First-principles data

Compound & Symmetry & Case & Method & Remark & Result \\
\hline
Ti3VMo2Ru2N4 & C2 & - & TPSS & - & density of states N(E) averaged over approximately E$_F$ ± 0.4 eV 0.640 states/eV per atom \\
K2Na2LiReO6 & C2/m & - & r²SCAN & - & potassium 3p occupation number per atom 5.9; mean energy of the filled potassium 3p states measured from the valence band edge -11.83 eV; rhenium 5d occupation number per atom 3.8; mean energy of the filled rhenium 5d states measured from the valence band edge -4.49 eV; oxygen 2p occupation number per atom 5.0; mean energy of the filled oxygen 2p states measured from the valence band edge -1.76 eV \\
KCrGeS3 & P21/m & - & r²SCAN & - & mean local plus induced spin moment per Cr atom 3 μB \\
Bi$_{12}$Ta$_3$MoO$_{28}$ & P1 & - & r²SCAN & - & largest atomic magnetic moment 0.43 μB; spontaneous magnetization 0.00 T; min(E$_{non}$-FM) − E$_{FM}$ -1 meV per magnetic atom \\
Fe2(HPO3)F2 & Pnma & - & HSE & - & largest sphere-integrated Fe moment magnitude 3.48 μB \\
zirconium dioxide (ZrO$_2$) & P4$_2$/nmc & $\mathrm{Ca_{Zr}}$ center & HSE & further charges may be stable & (0/2-) transition level above the valence band 1.40 eV; (0/2-) transition level below the conduction band 4.31 eV \\
Li$_2$ThP$_2$ & P-3m1 & - & r²SCAN & - & mean vibrational wavenumber of the Li sublattice 317 cm^-1; mean vibrational wavenumber of the Th sublattice 98 cm^-1; mean vibrational wavenumber of the P sublattice 239 cm^-1 \\
Ba$_3$Cu$_2$ & P4/mbm & - & r²SCAN & - & R at λ = 450 nm 45 %; R at λ = 550 nm 56 %; R at λ = 633 nm 57 %; R at λ = 650 nm 58 % \\
Li$_2$AgPtCl$_8$ & P-1 & - & r²SCAN & - & electron effective mass 1.30 m0 \\
Ag4IBr3 & Pmn21 & - & r2SCAN+rVV10 & - & average QTAIM charge of Ag 0.45 e; average QTAIM charge of I -0.32 e; average QTAIM charge of Br -0.49 e \\
Hf$_2$TiTe$_6$ & C2/m & -2% (100) biaxial strain & rev-vdW-DF2 & - & average volume per atom 29 Å³/atom \\
KZnInF$_6$ & P-31c & - & r²SCAN & - & indium 5p occupation number per atom 0.5; mean energy of the filled indium 5p states measured from the valence band edge -2.93 eV; fluorine 2p occupation number per atom 5.7; mean energy of the filled fluorine 2p states measured from the valence band edge -1.99 eV \\
Hf2PtNiGe2 & R3m & - & r²SCAN & - & K$_0$ 161 GPa \\
RbPuO(PO$_4$) & C2/c & - & r²SCAN & - & magnitude of m$_s$(Pu) with SOC 3.30 μB; total spin moment M$_{spin}$ with spin–orbit coupling (SOC) 3.86 μB per formula unit \\
Pu2TeI2 & R-3m & - & r2SCAN+rVV10 & - & nearest-neighbour Pu–Te distance 3.14 angstrom; nearest-neighbour Pu–I distance 3.19 angstrom \\
Cs$_3$Rb$_2$AgCl$_6$ & C2/m & - & r2SCAN+rVV10 & - & ΔE$_f$ -2.0 eV atom⁻¹ \\